DFT results

Q: What does HSE06 give for the (001) surface of monoclinic C6H7BrN2O3Pb (P21/c, no. 14) (outermost layer H, subsurface 2 H (out of H2N), N (out of H2N), C and C, from the bulk band edges)?
A: The valence band maximum below the vacuum level is 6.21 eV.

Task: estimate the r²SCAN+rVV10 result for the (001) surface of monoclinic GdNa3Br6 (P21/c, no. 14).
Answer: valence band maximum below the vacuum level 7.01 eV

Q: What does HSE06 give for the (010) surface of triclinic SrRh2P4O14 (P-1, no. 2) (outermost layer half a layer of SrRh, subsurface O, from the bulk band edges)?
A: The valence band maximum below the vacuum level is 5.24 eV.

Task: estimate the r²SCAN+U result for the (001) surface of triclinic MnNa2P2O7 (P-1, no. 2) (outermost layer NaO, subsurface P, from the bulk band edges).
Answer: valence band maximum below the vacuum level 4.41 eV

Task: estimate the HSE06 result for the (010) surface of triclinic Pb4Rb2O7 (P-1, no. 2) (outermost layer Rb2PbO2, subsurface O, from the bulk band edges).
Answer: valence band maximum below the vacuum level 4.83 eV

Task: estimate the r²SCAN+D4 result for the (001) surface of orthorhombic Rb2SbF5 (Cmcm, no. 63) (film thickness 16.9 Å).
Answer: valence band maximum below the vacuum level 6.39 eV

Task: estimate the HSE06 result for the (101) surface of triclinic TbNaP2S6 (P-1, no. 2) (outermost layer 2 S, subsurface S, from the bulk band edges) (remark: 4f levels left out).
Answer: valence band maximum below the vacuum level 6.65 eV